Q: What does r2SCAN+rVV10 give for Al3AsSe3 in #8 (calculated at 300 K)?
A: The median group velocity of heat-carrying phonons along the direction of highest thermal conductivity is 1.7 km s⁻¹ and the median τph (heat carriers, highest-κ direction) is 21 ps.